Computed values

Sm4RhIn in F-43m was studied in PBEsol with the coupling to phonons, where its electronic specific heat coefficient γ equals 14.66 mJ/(mol K²).
Al3Ti2Zn3 in #47 was studied in PBEsol with the coupling to phonons, where its electronic specific heat coefficient γ equals 8.18 mJ/(mol K²).
Within PBEsol with the coupling to phonons, Se2TbY in #166 is found to have an electronic specific heat coefficient γ of 7.88 mJ/(mol K²).